According to r²SCAN+U, Cr3F7 (space group #2) has a unit cell volume of 313.2 Å³ and a number of atoms in the cell of 20. At the DFT-r2SCAN level, Mo3W2Nb4 (space group #164) shows a unit cell volume (Z = 1) of 149.6 Å³.